First-principles data

orthorhombic Y2LaSi2Te (space group Pmmn)
functional: r²SCAN
D_calc: 5.34 g/cm3
E_coh: 5.06 eV/atom
electronic DOS g(E_F): 0.534 per eV per atom

V2W2Os (space group I4/mmm)
functional: PBEsol
D_calc: 15.46 g/cm3
energy above the lowest-energy combination of other phases: 39 meV/atom
electronic DOS g(E_F): 0.65 per eV per atom

orthorhombic Bi2PtBa (space group Cmcm)
functional: r2SCAN+rVV10
D_calc: 10.2 g/cm3

orthorhombic RuY3Se2 (space group Immm)
functional: r²SCAN
D_calc: 6.04 g/cm3
energy above the lowest-energy combination of other phases: 92 meV/atom
E_coh: 5.35 eV/atom
electronic DOS g(E_F): 0.56 per eV per atom

LiVO(PO4)·2H2O (space group Cmce)
functional: r2SCAN+U
D_calc: 2.65 g/cm3
energy above the lowest-energy combination of other phases: 16 meV/atom

orthorhombic PbCd2As4 (space group Pnma)
functional: r²SCAN
D_calc: 6.42 g/cm3
energy above the lowest-energy combination of other phases: 58 meV/atom
E_coh: 2.44 eV/atom

orthorhombic Mg2Si3Te6S2 (space group Fmm2)
functional: r2SCAN+rVV10
D_calc: 3.61 g/cm3
energy above the lowest-energy combination of other phases: 110 meV/atom
E_coh: 3.47 eV/atom

tetragonal CoNiMgCuSe4 (space group P4/nmm)
functional: r2SCAN+rVV10
D_calc: 6.22 g/cm3
energy above the lowest-energy combination of other phases: 151 meV/atom
E_coh: 3.80 eV/atom
electronic DOS g(E_F): 0.31 per eV per atom